Formula	Space group	Case	Functional	Remark	Result
Rh₃La₆C	P2₁/c	-	r²SCAN	-	field gradient Vzz (C) -0.59 ×10²¹ V/m²; field gradient's asymmetry (C) 0.42
Ag₂Pd₃As₂	C2/m	-	r²SCAN	-	plasma frequency 4.21 eV; rms Fermi velocity 6.09 ×10⁵ m/s; resistivity times mean free path 18.1 ×10⁻¹⁶ Ω m²; lowest plasma frequency 3.26 eV; highest plasma frequency 4.88 eV; resistivity times mean free path along best axis 14.4 ×10⁻¹⁶ Ω m²
manganese bismuth selenide (Bi₂MnSe₄)	Fd3̄m	-	r²SCAN+rVV10	-	electrons per atom (filled shells, Bi 6s) 2.0; band centre from the valence band top (filled shells, Bi 6s) -10.05 eV; electrons per atom (filled shells, Bi 6p) 2.3; electrons per atom (filled shells, Mn 3d) 5.3; band centre from the valence band top (filled shells, Mn 3d) -2.76 eV; electrons per atom (filled shells, Se 4p) 4.7
C₁₂H₂₈O₄P₂PtS₄	P1̄	-	r²SCAN+rVV10	-	electrons per atom (filled shells, P 3p) 1.4; band centre from the valence band top (filled shells, P 3p) -6.41 eV; electrons per atom (filled shells, O 2p) 4.6; band centre from the valence band top (filled shells, O 2p) -5.57 eV; electrons per atom (filled shells, S 3p) 4.5; band centre from the valence band top (filled shells, S 3p) -2.93 eV
zeolite SSZ-24 (silicon dioxide)	P6/mcc	-	r²SCAN	-	field gradient Vzz (Si) 0.67 ×10²¹ V/m²; field gradient's asymmetry (Si) 0.96
KH₂SCl	Pmma	-	r²SCAN+rVV10	-	mean electron effective mass 0.49 m_e
Zr₂CaTeO₈	Cmmm	V_{Ca}, in the growth that favours it most	r²SCAN with HSE06 band edges	further charges may be stable	formation energy with Fermi level in mid gap 2.60 eV
CdMgGe₂As₄	I4̄	Fᵢ	r²SCAN+rVV10, against HSE06's band edges	-	defect's donor level, below the conduction-band bottom 0.90 eV; defect's acceptor level, above the valence-band top 0.22 eV; defect's deepest level, from the nearer band edge 0.22 eV